r²SCAN+rVV10 run on Rb2S4TmY (space group P2/m) finished: volume of the unit cell = 212.1 Å³, number of atoms in the cell = 8
MACE-MPA-0 (machine-learned potential) run on MoS6Sr2Ti (space group I4/m) finished: cell volume V = 431.4 Å³, number of atoms in the cell = 20, volume per atom = 21.57 Å³
r2SCAN run on O6Pb2SnTi (space group Fm-3m) finished: cell volume (40 atoms) = 516.1 Å³
PBEsol run on Al2BaO6Zr (space group P4/mmm) finished: cell volume (10 atoms) = 103.9 Å³